## AlB3N4 (P-43m, No. 215), +3.38% [110]/[001] shear strain
PBEsol results
nearest-neighbor distance averaged over all atoms: 1.618 Å
smallest first-neighbour distance of boron: 1.593 Å
longest B bond length in the first coordination shell: 1.643 Å

## 1T-tantalum carbosulfide
r2SCAN+rVV10 results
transport spin polarisation Pt (negative for minority spin): 0.0 %
rms group velocity of electrons at the Fermi energy: 6.45 10⁵ m/s
smallest principal plasma frequency: 1.03 eV
ρ × λ: 19.7 10⁻¹⁶ Ω m²
best-axis ρλ product: 13.5 10⁻¹⁶ Ω m²
ρλ along the worst axis: 237.8 10⁻¹⁶ Ω m²

## LiCdSb (F-43m, No. 216)
HSE06 results
remark: without LO-TO splitting
highest optical phonon frequency at Γ: 191 cm^-1

## rocksalt lead monotelluride (Fm-3m, No. 225)
GFN1-xTB (tight binding) results
bulk modulus K: 96 GPa
measured: bulk modulus 41.3 GPa (cubic, from single-crystal elastic constants)